With optB86b-vdW+U, we obtain for SnCdO2 in P4mm a volume of the conventional unit cell of 68.38 Å³ and a number of atoms in the cell of 4. Calculations on YAg2GaH8 (yttrium silver gallium hydride) in I-4, tetragonal with PBEsol yield a volume of the conventional unit cell (Z = 2) of 239.9 Å³. With r2SCAN, we obtain for Cu3V2O9(O2) in C2/m, monoclinic a volume of the conventional unit cell of 873.6 Å³ and a number of formula units Z of 4. Calculations on intermetallic ErAuAl in F-43m, cubic with PBE yield a volume of the conventional unit cell (12 atoms) of 290.2 Å³ and a volume per atom of 24.19 Å³. With PBEsol, we obtain for B2 MgAg in Pm-3m a volume of the conventional unit cell of 35.43 Å³, a number of formula units Z of 1 and a volume per atom of 17.72 Å³. With MACE-MPA-0 (machine-learned potential), we obtain for NaCl-type NaBr a volume of the conventional unit cell (8 atoms) of 220.7 Å³ and a volume per atom of 27.59 Å³. Calculations on antifluorite Rb2S in Fm-3m, cubic with MS2 yield a volume of the conventional unit cell of 458.9 Å³, a number of atoms in the cell of 12 and a volume per atom of 38.24 Å³. With r2SCAN, we obtain for LiCoGe in P63/mmc a volume of the conventional unit cell (Z = 2) of 72.60 Å³. With r2SCAN+rVV10, we obtain for Mg2MnBr6 in P-31m a volume of the conventional unit cell of 238.5 Å³ and a number of formula units Z of 1. Calculations on intermetallic TaCu in C2/m, monoclinic with ADP (force field) (remark: doubtful: it relaxed to a cell whose proportions differ from the given one's by over 8%) yield a volume of the conventional unit cell (20 atoms) of 325.4 Å³. With r2SCAN+rVV10, we obtain for Cs2AgBr4 (cesium silver bromide) in I4/mmm, tetragonal a volume of the conventional unit cell of 506.4 Å³, a number of formula units Z of 2 and a volume per atom of 36.17 Å³. Calculations on L12 ErPt3 with HSE06+D3 yield a volume of the conventional unit cell (4 atoms) of 63.80 Å³ and a volume per atom of 15.95 Å³. Calculations on intermetallic MoRh2 in P63/mmc, hexagonal with N12 yield a volume of the conventional unit cell (6 atoms) of 86.58 Å³. With r2SCAN, we obtain for intermetallic HfCu2Ga2 in I4/mmm, tetragonal a volume of the conventional unit cell (10 atoms) of 151.2 Å³. With r2SCAN, we obtain for ScMo2N3 in P63/mmc a volume of the conventional unit cell of 123.7 Å³ and a number of formula units Z of 2. With HSE06+D3, we obtain for CaTaO2N in Pmc21, orthorhombic a volume of the conventional unit cell (Z = 4) of 238.4 Å³.